r²SCAN gives Ca4Tc5O20 in I41/a (remark: the magnetic order is undecided) a magnetization M of 0.10 μ_B/atom.